TlErTe2 (No. 166)
functional: r²SCAN+rVV10
remark: 4f levels left out
theoretical E_g^dir: 1.68 eV
theoretical fundamental gap including spin–orbit effects: 0.62 eV
theoretical SOC-corrected minimum direct gap: 1.46 eV

HfSnSe3 (No. 62)
functional: DFT-r2SCAN
theoretical E_g^dir: 1.14 eV